Computed values

P-6m2 NbN(10-11) on P-3m1 Ag2BaS2(0001)
functional: r2SCAN+rVV10
shortest interfacial contact distance: 2.67 Å
dipole potential step across the interface: 0.328 eV

Ag₂Ga₂TeSe₃ in No. 5
functional: r2SCAN+rVV10
mean atomic volume: 25.9 Å^3/atom

AcBrClF in No. 160
functional: r2SCAN+rVV10
mean Bader charge on actinium atoms: 2.33 e
mean Bader charge on bromine atoms: -0.72 e
mean Bader charge on chlorine atoms: -0.76 e
mean Bader charge on fluorine atoms: -0.85 e

Al₃Te₂Se₂ in No. 12, fixed Sc₃Te₂Se₂ cell
functional: PET-OMat-S (machine-learned potential)
arithmetic mean of the Voigt and Reuss shear moduli: 22.74 GPa
E_VRH: 54.33 GPa
Poisson's ratio (Voigt–Reuss–Hill average): 0.195
longitudinal sound speed in the polycrystalline material: 3.615 km s⁻¹
polycrystalline shear wave velocity: 2.226 km s⁻¹
elastic Debye temperature θ_D: 248.3 K

In₀.₈Ta₀.₂O₁.₇/GaN
functional: dielectric-dependent PBE0
remark: a learned potential made the glass
calculated electronic band gap of the insulating layer: 3.55 eV

KPaNb₂O₈ in No. 164
functional: r2SCAN meta-GGA
formation energy relative to the convex hull: 122 meV per atom
cohesive energy E_c: 6.58 eV atom⁻¹
D_calc: 4.19 g/cm^3
ΔE_f with SOC: -3.020 eV atom⁻¹

TlY(SeO₄)₂ in No. 164
functional: r2SCAN meta-GGA
in-plane electron effective mass m*_ab: 0.50 m0
electron effective mass along c: 1.2 m0

spinel Sn3N4 in Fd-3m, at 600 K
functional: r2SCAN meta-GGA
third-order force as a percentage of the second-order force for classical thermal displacements: 19
four-phonon scattering as a percentage of all scattering of heat-carrying phonons: 5
percentage contribution of tunneling to thermal conductivity: 3

LaMg₃Bi₃ in No. 176
functional: r2SCAN+rVV10
energy separation between the two highest valence bands: 0.35 eV

RbCrSe₂ in No. 166
functional: PET-OMat-S (machine-learned potential)
ΔE_f: -0.79 eV atom⁻¹

In₃GeO₆ in No. 36, n-type carriers
functional: HSE06+SOC
S (300 K, doping 1e+18 cm⁻³): -1 uV/K
S (300 K, doping 1e+19 cm⁻³): -1 uV/K
S (300 K, doping 1e+20 cm⁻³): -1 uV/K
S (300 K, doping 1e+21 cm⁻³): 0 uV/K

AgInTeSe in No. 24
functional: r2SCAN+rVV10 and r2SCAN
frequency of the most intense IR-active phonon: 195 1/cm
infrared intensity I_IR of the strongest IR-active phonon: 104 km/mol
total intensity of the IR-active modes: 533 km/mol
maximum polar-mode LO frequency ω_LO: 211 1/cm

Sr₂CrN₃ in No. 2, P_N, most favourable growth environment for this defect, position 2i, (x, y, z) = (0.13, 0.35, 0.74)
functional: r2SCAN with HSE06 band edges
midgap formation energy: 1.47 eV

Na4ThW4O16 in I41/a
functional: r2SCAN meta-GGA
conduction-band effective mass: 6.10 m0

TiPtAg in No. 107
functional: MACE-MPA-0 (machine-learned potential)
mean atomic volume: 16.5 Å^3/atom

Sr₃GeO₅ in No. 130, Sb_Ge
functional: r2SCAN with HSE06 band edges
remark: further charges may be stable
E_ZPL (hole capture, initial charge -1): 2.48 eV
Franck-Condon shift d_FC for capture of a hole by a center of charge -1: 1.09 eV
avg. phonon energy (h⁺ capture at q = -1): 47 meV
lower limit of the Huang-Rhys parameter for hole capture at q = -1: 23.1
classical hole capture barrier (q = -1): 0.44 eV
emission peak energy for radiative hole capture in charge state -1: 1.38 eV